Calculated properties

LaMg<sub>2</sub>Ni (Cmcm, No. 63) / r²SCAN / shear modulus G: 18 GPa / elastic modulus: 48 GPa
barium aluminum sulfide (I422, No. 97) / r²SCAN+rVV10 / bulk modulus K: 39 GPa
La<sub>2</sub>Mn<sub>2</sub>O<sub>3</sub>Se<sub>2</sub> (I4/mmm, No. 139) / r²SCAN / electron DOS effective mass: 1.1 mₑ / effective density of states at the conduction band edge at 300 K: 3e+19 per cm³ / energy of the next same-spin conduction band above the lowest conduction band: 0.00 eV / hole effective mass m<sub>p</sub>*: 2.4 mₑ / valence-band density-of-states effective mass: 5.7 mₑ / N<sub>V</sub> (300 K): 3.4e+20 per cm³
SrBiO<sub>3</sub> (R-3c, No. 167), p-type transport / HSE06 + spin-orbit coupling / S at carrier concentration 1e+18 cm⁻³ and T = 300 K: 5 μV/K / S at carrier concentration 1e+19 cm⁻³ and T = 300 K: 5 μV/K / S at carrier concentration 1e+20 cm⁻³ and T = 300 K: 4 μV/K / S at carrier concentration 1e+21 cm⁻³ and T = 300 K: 3 μV/K
silver gallium ditelluride (P2<sub>1</sub>/c, No. 14) / r²SCAN+rVV10 / electron DOS effective mass: 0.10 mₑ / effective density of states at the conduction band edge at 300 K: 8.4e+17 per cm³ / splitting between the lowest and second-lowest conduction bands: 0.15 eV / hole effective mass m<sub>p</sub>*: 1.1 mₑ / valence-band density-of-states effective mass: 1.3 mₑ / N<sub>V</sub> (300 K): 3.7e+19 per cm³
CaHfSb2 (R3m) / r²SCAN+rVV10 / Hf 5d orbital occupancy per atom: 2.9 / Sb 5s orbital occupancy per atom: 1.6 / barycentre of the filled part of the Sb 5s band referenced to the Fermi energy: -9.46 eV / Sb 5p orbital occupancy per atom: 4.1 / barycentre of the filled part of the Sb 5p band referenced to the Fermi energy: -2.63 eV
Ta2W3C5 (Amm2) / PBEsol / lowest optical phonon frequency at Γ (imaginary shown as negative): 128.9 1/cm / total EPC strength λ: 0.529 / electron MFP at 300 K: 4.511 nm
Sr<sub>2</sub>Si<sub>5</sub>N<sub>8</sub>(11-1) surface (Cc, No. 9) / r²SCAN+rVV10 (remark: may be polar) / E<sub>surf</sub>: 2.16 J/m²
Tl<sub>2</sub>Ca<sub>2</sub>PuO<sub>6</sub> (C2/m, No. 12) / r²SCAN / ΔH<sub>f</sub>: -2.37 eV atom⁻¹
InTeSe<sub>3</sub> (P2<sub>1</sub>/m, No. 11), electrons as charge carriers / r²SCAN + spin-orbit coupling (remark: The undoped crystal's own electrons and holes change the coefficient by 10 μV/K or more up to 10²⁰ per cm³ at 300 K, up to 10²⁰ at 600 K and up to 10²¹ at 900 K, and the second set's often at heavier doping and lower temperature too. Those values, of which some even have their sign reversed, hang on the overlap, and on giving electrons and holes the same relaxation time. r2SCAN can close a real gap. HSE06 gives these bands no gap) / peak thermoelectric power factor per relaxation time at 300 K: 0.31 ×10¹⁰ W/(m K² s) / peak thermoelectric power factor per relaxation time at 600 K: 0.52 ×10¹⁰ W/(m K² s) / peak thermoelectric power factor per relaxation time at 900 K: 0.88 ×10¹⁰ W/(m K² s)
cobalt mononitride (F-43m, No. 216), -1% (110) biaxial strain / PBEsol+DMFT / largest lasting magnetic moment of any d shell in the paramagnetic regime: 0.283 μB / largest instantaneous d-shell magnetic moment: 1.642 μB / quasiparticle mass enhancement 1/Z: 1.466
La<sub>3</sub>YO<sub>6</sub> (Cm, No. 8) / PBEsol / direction-averaged optical dielectric constant: 4.813 / orientationally averaged refractive index in the long-wavelength limit: 2.194